Calculated properties

## PbF2 in Fm-3m
B3LYP results
highest phonon at Γ with LO-TO splitting: 319 cm⁻¹
LO phonon at Γ: 319 cm⁻¹
experimental value: zone-centre LO phonon 338 cm⁻¹ (fluorite, 298 K)